Calculated properties

Compound, Space group, Theory, Result
Rb2Mn2S3O12, P213, r2SCAN+U, V_zz(S) -0.47 ×10²¹ V/m²; S-site field-gradient asymmetry parameter 0.95; S NQCC (absolute value) 0.793 MHz; highest pure quadrupole resonance frequency of sulfur 0.452 MHz
Gd2C3N6, R-3c, r2SCAN meta-GGA, V_zz(N) 1.42 ×10²¹ V/m²; N-site field-gradient asymmetry parameter 0.42; N NQCC (absolute value) 0.704 MHz; highest pure quadrupole resonance frequency of nitrogen 0.601 MHz
L10 AlMn, -, r2SCAN meta-GGA, V_zz(Mn) 5.14 ×10²¹ V/m²; Mn-site field-gradient asymmetry parameter 0.00; Mn NQCC (absolute value) 41.0 MHz; highest pure quadrupole resonance frequency of manganese 12.3 MHz; V_zz(Al) -0.79 ×10²¹ V/m²; Al-site field-gradient asymmetry parameter 0.00
C18H18BNO, P-1, r2SCAN+rVV10, V_zz(B) 1.46 ×10²¹ V/m²; B-site field-gradient asymmetry parameter 0.11; B NQCC (absolute value) 1.43 MHz; highest pure quadrupole resonance frequency of boron 0.717 MHz; V_zz(O) 16.9 ×10²¹ V/m²; O-site field-gradient asymmetry parameter 0.60